We ran r2SCAN meta-GGA on tetragonal lanthanum palladium platinum germanide La2Pd4PtGe3 in No. 115 and found that its number of electrons in occupied 5d states per Pt atom is 9.1, its DOS-weighted average of E − EF over occupied Pt 5d states is -2.90 eV, its number of electrons in occupied 4s states per Ge atom is 1.4, its DOS-weighted average of E − EF over occupied Ge 4s states is -8.90 eV, its number of electrons in occupied 4p states per Ge atom is 2.8 and its DOS-weighted average of E − EF over occupied Ge 4p states is -3.21 eV.

We ran r2SCAN with HSE06 band edges on N on O's site in BaMo4O8(PO4)2 in I-42m (site 8i at 0.13 0.13 0.59) and found that its number of unpaired electrons (q = +1) is 0.00, its number of unpaired electrons (q = 0) is 1 and its number of unpaired electrons (q = -1) is 0.00.

We ran r2SCAN meta-GGA on monoclinic barium titanium niobium oxide Ba2Ti3Nb4O18 in No. 14 and found that its number of electrons in occupied 5p states per Ba atom is 5.9, its occupied Ba 5p band center relative to the valence band maximum is -10.14 eV, its number of electrons in occupied 3d states per Ti atom is 1.9, its occupied Ti 3d band center relative to the valence band maximum is -2.82 eV, its number of electrons in occupied 4d states per Nb atom is 2.5 and its occupied Nb 4d band center relative to the valence band maximum is -3.43 eV.

We ran HSE06 hybrid DFT on orthorhombic Cd2HgSeS2(310) surface in No. 36 (Cd2HgSeS2-terminated, with Cd2HgSeS2 beneath, from the bulk band edges) and found that its surface electron affinity χ is 5.00 eV.